Mo-Cr compound Mo<sub>3</sub>Cr (space group P4/mmm, tetragonal), (110) slab, d<sub>slab</sub> = 6.5 Å
functional: PBEsol+DMFT
largest lasting moment of a d shell in the paramagnet: 0.590 μB
largest instantaneous moment of a d shell: 2.177 μB
mass enhancement of the quasiparticles: 1.258

zirconium niobium silicide ZrNbSi (space group Ima2, orthorhombic), in the ZrWSi lattice
functional: PBEsol+DMFT
largest lasting moment of a d shell in the paramagnet: 0.099 μB
largest instantaneous moment of a d shell: 1.739 μB
mass enhancement of the quasiparticles: 1.059

titanium niobium aluminum carbide TiNb<sub>2</sub>AlC<sub>3</sub> (space group R3m, rhombohedral)
functional: PBEsol+DMFT
largest lasting moment of a d shell in the paramagnet: 0.159 μB
largest instantaneous moment of a d shell: 1.697 μB
mass enhancement of the quasiparticles: 1.114

palladium silver oxide PdAgO<sub>2</sub> (space group R-3m, rhombohedral)
functional: PBEsol+DMFT
largest lasting moment of a d shell in the paramagnet: 0.605 μB
largest instantaneous moment of a d shell: 1.260 μB
mass enhancement of the quasiparticles: 1.898

Cr-Pt-Ni compound CrPt<sub>2</sub>Ni<sub>2</sub> (space group C2/m, monoclinic), in the WPt<sub>2</sub>Ni<sub>2</sub> lattice
functional: PBEsol+DMFT
largest lasting moment of a d shell in the paramagnet: 3.313 μB
largest instantaneous moment of a d shell: 3.616 μB

Ru-Ag-Zn compound RuAgZn<sub>2</sub> (space group Fm-3m, cubic)
functional: PBEsol+DMFT
largest lasting moment of a d shell in the paramagnet: 0.114 μB
largest instantaneous moment of a d shell: 1.331 μB
mass enhancement of the quasiparticles: 1.192

Sc-Ti-Ir compound Sc<sub>2</sub>Ti<sub>2</sub>Ir<sub>3</sub> (space group R-3m, rhombohedral)
functional: PBEsol+DMFT
largest lasting moment of a d shell in the paramagnet: 0.016 μB
largest instantaneous moment of a d shell: 1.557 μB
mass enhancement of the quasiparticles: 1.054

Cr2WNi9 (space group P-3m1)
functional: PBEsol+DMFT
largest lasting moment of a d shell in the paramagnet: 3.273 μB
largest instantaneous moment of a d shell: 3.582 μB

calcium palladium fluoride CaPdF<sub>5</sub> (space group Immm, orthorhombic)
functional: PBEsol+DMFT
largest lasting moment of a d shell in the paramagnet: 0.678 μB
largest instantaneous moment of a d shell: 1.187 μB
mass enhancement of the quasiparticles: 2.327

molybdenum silicide Mo<sub>2</sub>Si (space group I4/mcm, tetragonal)
functional: PBEsol+DMFT
largest lasting moment of a d shell in the paramagnet: 0.106 μB
largest instantaneous moment of a d shell: 1.764 μB
mass enhancement of the quasiparticles: 1.121

Rh-Cu-Ni-Al compound Rh<sub>6</sub>CuNiAl<sub>4</sub> (space group I4/mmm, tetragonal), (001) in-plane biaxial strain of -2.4%
functional: PBEsol+DMFT
largest lasting moment of a d shell in the paramagnet: 0.727 μB
largest instantaneous moment of a d shell: 1.147 μB

TiCrAl4Ga2 (space group P4/mmm)
functional: PBEsol+DMFT
largest lasting moment of a d shell in the paramagnet: 1.633 μB
largest instantaneous moment of a d shell: 2.474 μB

Sr-Mn-Ga compound SrMnGa<sub>3</sub> (space group Pm-3m, cubic)
functional: PBEsol+DMFT
largest lasting moment of a d shell in the paramagnet: 0.369 μB
largest instantaneous moment of a d shell: 2.085 μB
mass enhancement of the quasiparticles: 1.236

manganese germanide Mn<sub>2</sub>Ge (space group P6<sub>3</sub>/mmc, hexagonal), (0001) in-plane biaxial strain of +0.5%
functional: PBEsol+DMFT
largest lasting moment of a d shell in the paramagnet: 3.281 μB
largest instantaneous moment of a d shell: 3.493 μB

NiRu3Co2 (space group Amm2), +1.5% biaxial strain in the (100) plane
functional: PBEsol+DMFT
largest lasting moment of a d shell in the paramagnet: 0.650 μB
largest instantaneous moment of a d shell: 1.621 μB
mass enhancement of the quasiparticles: 1.688

Pd2NiGa (space group P4/mmm)
functional: PBEsol+DMFT
remark: doubtful: differences from other cells or methods may come from unequal k-meshes, smearings or other settings
largest lasting moment of a d shell in the paramagnet: 0.701 μB
mass enhancement of the quasiparticles: 4.235

D022 niobium trialuminide (space group I4/mmm, tetragonal)
functional: PBEsol+DMFT
largest lasting moment of a d shell in the paramagnet: 0.082 μB
largest instantaneous moment of a d shell: 1.700 μB
mass enhancement of the quasiparticles: 1.085

Cr-Fe-Al compound Cr<sub>2</sub>FeAl (space group F-43m, cubic), neutral V<sub>Cr</sub> defect (next to 4 Cr and 4 Fe), cell size N<sub>atoms</sub> = 32
functional: PBEsol+DMFT
largest lasting moment of a d shell in the paramagnet: 1.766 μB
largest instantaneous moment of a d shell: 2.606 μB

CNTa<sub>2</sub>V<sub>2</sub> (space group P3m1, trigonal)
functional: PBEsol+DMFT
largest lasting moment of a d shell in the paramagnet: 0.187 μB
largest instantaneous moment of a d shell: 1.854 μB
mass enhancement of the quasiparticles: 1.215

cesium palladium antimonide Cs<sub>2</sub>PdSb<sub>2</sub> (space group Cmcm, orthorhombic)
functional: PBEsol+DMFT
largest lasting moment of a d shell in the paramagnet: 0.000 μB
largest instantaneous moment of a d shell: 0.636 μB

Cr-Ir compound CrIr (space group P4/mmm, tetragonal), (110) slab, d<sub>slab</sub> = 13.1 Å
functional: PBEsol+DMFT
largest lasting moment of a d shell in the paramagnet: 2.380 μB
largest instantaneous moment of a d shell: 3.031 μB

gold chromium oxide Au<sub>2</sub>CrO<sub>2</sub> (space group P-3m1, trigonal), (0001) in-plane biaxial strain of -1%
functional: PBEsol+DMFT
largest lasting moment of a d shell in the paramagnet: 2.817 μB
largest instantaneous moment of a d shell: 2.997 μB

CrPt5 (space group P4/mmm), -0.5% biaxial strain in the (001) plane
functional: PBEsol+DMFT
largest lasting moment of a d shell in the paramagnet: 1.061 μB
largest instantaneous moment of a d shell: 2.340 μB
mass enhancement of the quasiparticles: 1.358

Mo-Rh compound MoRh<sub>8</sub> (space group I4/mmm, tetragonal), (001) in-plane biaxial strain of -2%
functional: PBEsol+DMFT
largest lasting moment of a d shell in the paramagnet: 0.095 μB
largest instantaneous moment of a d shell: 1.775 μB
mass enhancement of the quasiparticles: 1.192